Th₄PdPt₃ [Pmm2] by r2SCAN meta-GGA => number of electrons in occupied 6d states per Th atom 2.7, centre of gravity of the occupied Th 6d states with respect to the Fermi energy -2.79 eV, number of electrons in occupied 5f states per Th atom 0.5, centre of gravity of the occupied Th 5f states with respect to the Fermi energy -2.48 eV, number of electrons in occupied 4d states per Pd atom 9.1, centre of gravity of the occupied Pd 4d states with respect to the Fermi energy -3.95 eV
BaCoNiP₂ [I4̄m2] by r2SCAN meta-GGA => number of electrons in occupied 3p states per P atom 4.1, centre of gravity of the occupied P 3p states with respect to the Fermi energy -4.08 eV
LiY(CN2)2 [Pbcn] by r2SCAN meta-GGA => number of electrons in occupied 4d states per Y atom 1.3, band center ε_4d − E_VBM of occupied Y states -3.89 eV, number of electrons in occupied 2p states per C atom 1.9, band center ε_2p − E_VBM of occupied C states -4.67 eV, number of electrons in occupied 2p states per N atom 4.0, band center ε_2p − E_VBM of occupied N states -3.14 eV
Ba₄BiBr₃ [Cmmm] by r2SCAN+rVV10 => number of electrons in occupied 4p states per Br atom 5.7, centre of gravity of the occupied Br 4p states with respect to the Fermi energy -6.21 eV
C₁₅H₁₂N₄OS [P1̄] by r2SCAN+rVV10 => number of electrons in occupied 2p states per C atom 2.6, band center ε_2p − E_VBM of occupied C states -5.74 eV, number of electrons in occupied 1s states per H atom 0.6, band center ε_1s − E_VBM of occupied H states -6.72 eV, number of electrons in occupied 2p states per O atom 4.2, band center ε_2p − E_VBM of occupied O states -5.23 eV
Ti2VSb [P42/mmc] by r2SCAN meta-GGA => number of electrons in occupied 5p states per Sb atom 3.8, centre of gravity of the occupied Sb 5p states with respect to the Fermi energy -4.27 eV
NaTaTeO6 [P-31c] by r2SCAN meta-GGA => number of electrons in occupied 5d states per Ta atom 2.3, band center ε_5d − E_VBM of occupied Ta states -3.21 eV, number of electrons in occupied 5s states per Te atom 0.7, band center ε_5s − E_VBM of occupied Te states -8.71 eV, number of electrons in occupied 5p states per Te atom 1.2, band center ε_5p − E_VBM of occupied Te states -4.95 eV
C₂₂H₂₆Cl₂N₆Pd [P1̄] by r2SCAN+rVV10 => number of electrons in occupied 2p states per N atom 2.7, band center ε_2p − E_VBM of occupied N states -5.76 eV, number of electrons in occupied 1s states per H atom 0.7, band center ε_1s − E_VBM of occupied H states -5.78 eV, number of electrons in occupied 4d states per Pd atom 8.8, band center ε_4d − E_VBM of occupied Pd states -1.54 eV
C12H28Cs2MgN12O22 [P-1] by r2SCAN+rVV10 => number of electrons in occupied 5p states per Cs atom 6.0, band center ε_5p − E_VBM of occupied Cs states -5.21 eV, number of electrons in occupied 2p states per C atom 1.8, band center ε_2p − E_VBM of occupied C states -6.30 eV, number of electrons in occupied 2p states per O atom 4.9, band center ε_2p − E_VBM of occupied O states -2.86 eV
UTeS [Pnma] by r2SCAN meta-GGA => number of electrons in occupied 6d states per U atom 2.4, number of electrons in occupied 5f states per U atom 2.9, centre of gravity of the occupied U 5f states with respect to the Fermi energy -1.15 eV, number of electrons in occupied 5s states per Te atom 1.6, centre of gravity of the occupied Te 5s states with respect to the Fermi energy -11.17 eV, number of electrons in occupied 5p states per Te atom 4.2
CsK2LaCl6 [R3] by r2SCAN+rVV10 => number of electrons in occupied 5p states per Cs atom 6.0, band center ε_5p − E_VBM of occupied Cs states -5.66 eV, number of electrons in occupied 3p states per K atom 6.0, band center ε_3p − E_VBM of occupied K states -10.80 eV, number of electrons in occupied 5d states per La atom 1.5, number of electrons in occupied 4f states per La atom 0.2
ZrNbGe2Sb2 [P4mm] by r2SCAN meta-GGA => number of electrons in occupied 4d states per Zr atom 3.3, centre of gravity of the occupied Zr 4d states with respect to the Fermi energy -2.21 eV, number of electrons in occupied 4d states per Nb atom 4.4, centre of gravity of the occupied Nb 4d states with respect to the Fermi energy -2.47 eV, number of electrons in occupied 4s states per Ge atom 1.3, centre of gravity of the occupied Ge 4s states with respect to the Fermi energy -8.82 eV
LaNiSi [P6₃/mmc] by r2SCAN meta-GGA => number of electrons in occupied 5d states per La atom 2.2, centre of gravity of the occupied La 5d states with respect to the Fermi energy -2.27 eV, number of electrons in occupied 4f states per La atom 0.2, centre of gravity of the occupied La 4f states with respect to the Fermi energy -1.48 eV, number of electrons in occupied 3d states per Ni atom 8.9, centre of gravity of the occupied Ni 3d states with respect to the Fermi energy -1.85 eV
CsV₃[BP₂O₈(OH)₂]₂·2H₂O [C2/m] by r2SCAN+U => number of electrons in occupied 5p states per Cs atom 6.0, band center ε_5p − E_VBM of occupied Cs states -7.79 eV, number of electrons in occupied 3d states per V atom 3.1, band center ε_3d − E_VBM of occupied V states -2.41 eV, number of electrons in occupied 1s states per H atom 0.4, band center ε_1s − E_VBM of occupied H states -8.68 eV
Ba3Sr3As2P4 [P-62m] by r2SCAN+rVV10 => number of electrons in occupied 3p states per P atom 4.5, band center ε_3p − E_VBM of occupied P states -1.82 eV
La₃Zn₂In₃ [Immm] by r2SCAN meta-GGA => number of electrons in occupied 5s states per In atom 1.2, centre of gravity of the occupied In 5s states with respect to the Fermi energy -5.37 eV, number of electrons in occupied 5p states per In atom 2.2, centre of gravity of the occupied In 5p states with respect to the Fermi energy -1.84 eV
Rb₄Hg₃Cl₁₀ [I4/mmm] by r2SCAN+rVV10 => number of electrons in occupied 4p states per Rb atom 6.0, band center ε_4p − E_VBM of occupied Rb states -9.69 eV, number of electrons in occupied 5d states per Hg atom 10, band center ε_5d − E_VBM of occupied Hg states -5.90 eV, number of electrons in occupied 3p states per Cl atom 5.7, band center ε_3p − E_VBM of occupied Cl states -2.07 eV
Na₂Tl₃InBr₆ [C2/m] by r2SCAN+rVV10 => number of electrons in occupied 4p states per Br atom 5.5, band center ε_4p − E_VBM of occupied Br states -2.68 eV
Y₆AuTe₅ [C2/m] by r2SCAN+rVV10 => number of electrons in occupied 5p states per Te atom 4.6, centre of gravity of the occupied Te 5p states with respect to the Fermi energy -4.31 eV
YIn(BO₃)₂ [R3̄] by r2SCAN meta-GGA => number of electrons in occupied 4d states per Y atom 1.0, band center ε_4d − E_VBM of occupied Y states -3.10 eV, number of electrons in occupied 5s states per In atom 0.5, band center ε_5s − E_VBM of occupied In states -5.46 eV, number of electrons in occupied 5p states per In atom 0.7, band center ε_5p − E_VBM of occupied In states -3.90 eV
LaY₁₄In [Amm2] by r2SCAN meta-GGA => number of electrons in occupied 5s states per In atom 1.2, centre of gravity of the occupied In 5s states with respect to the Fermi energy -5.63 eV, number of electrons in occupied 5p states per In atom 2.6, centre of gravity of the occupied In 5p states with respect to the Fermi energy -1.67 eV
FrAuSe2 [P4/mbm] by r2SCAN+rVV10 => number of electrons in occupied 5d states per Au atom 9.2, band center ε_5d − E_VBM of occupied Au states -4.28 eV, number of electrons in occupied 4p states per Se atom 4.7, band center ε_4p − E_VBM of occupied Se states -2.07 eV
Rh₃PtGa [C2/c] by r2SCAN meta-GGA => number of electrons in occupied 4p states per Ga atom 2.2, centre of gravity of the occupied Ga 4p states with respect to the Fermi energy -4.27 eV
Hf₂CoPd [C2/m] by r2SCAN meta-GGA => number of electrons in occupied 5d states per Hf atom 3.0, centre of gravity of the occupied Hf 5d states with respect to the Fermi energy -2.40 eV, number of electrons in occupied 3d states per Co atom 7.8, centre of gravity of the occupied Co 3d states with respect to the Fermi energy -2.08 eV, number of electrons in occupied 4d states per Pd atom 9.2, centre of gravity of the occupied Pd 4d states with respect to the Fermi energy -3.85 eV
ScNi₃P₂ [C2/m] by r2SCAN meta-GGA => number of electrons in occupied 3d states per Sc atom 2.0, centre of gravity of the occupied Sc 3d states with respect to the Fermi energy -2.91 eV, number of electrons in occupied 3d states per Ni atom 8.9, centre of gravity of the occupied Ni 3d states with respect to the Fermi energy -2.58 eV, number of electrons in occupied 3p states per P atom 3.9, centre of gravity of the occupied P 3p states with respect to the Fermi energy -5.27 eV
BaCu₂V₂O₈ [I4̄2d] by r2SCAN+U => number of electrons in occupied 5p states per Ba atom 5.9, band center ε_5p − E_VBM of occupied Ba states -10.48 eV, number of electrons in occupied 3d states per Cu atom 9.1, band center ε_3d − E_VBM of occupied Cu states -3.24 eV, number of electrons in occupied 3d states per V atom 2.9, band center ε_3d − E_VBM of occupied V states -3.26 eV
MnGaNbO₆ [P4₂nm] by r2SCAN+U => number of electrons in occupied 4d states per Nb atom 2.4, band center ε_4d − E_VBM of occupied Nb states -4.19 eV, number of electrons in occupied 2p states per O atom 4.9, band center ε_2p − E_VBM of occupied O states -2.92 eV
Y₂RhGeSi [C2/m] by r2SCAN meta-GGA => number of electrons in occupied 4p states per Ge atom 2.9, centre of gravity of the occupied Ge 4p states with respect to the Fermi energy -3.04 eV, number of electrons in occupied 3p states per Si atom 3.1, centre of gravity of the occupied Si 3p states with respect to the Fermi energy -2.75 eV
Pd₂PtSn₄ [C2/m] by r2SCAN meta-GGA => number of electrons in occupied 4d states per Pd atom 9.3, centre of gravity of the occupied Pd 4d states with respect to the Fermi energy -3.58 eV, number of electrons in occupied 5d states per Pt atom 9.0, centre of gravity of the occupied Pt 5d states with respect to the Fermi energy -3.80 eV, number of electrons in occupied 5s states per Sn atom 1.5, centre of gravity of the occupied Sn 5s states with respect to the Fermi energy -7.36 eV
Li4OsO5 [I4/m] by r2SCAN meta-GGA => number of electrons in occupied 5d states per Os atom 5.1, band center ε_5d − E_VBM of occupied Os states -5.37 eV, number of electrons in occupied 2p states per O atom 5.1, band center ε_2p − E_VBM of occupied O states -3.55 eV
Zr₆CuSn₂ [P6̄2m] by r2SCAN meta-GGA => number of electrons in occupied 5p states per Sn atom 3.1, centre of gravity of the occupied Sn 5p states with respect to the Fermi energy -2.46 eV
La₅Al₂Sn₂ [Cmce] by r2SCAN meta-GGA => number of electrons in occupied 5d states per La atom 2.0, centre of gravity of the occupied La 5d states with respect to the Fermi energy -1.31 eV, number of electrons in occupied 4f states per La atom 0.1, centre of gravity of the occupied La 4f states with respect to the Fermi energy -0.77 eV, number of electrons in occupied 3p states per Al atom 2.3, centre of gravity of the occupied Al 3p states with respect to the Fermi energy -1.04 eV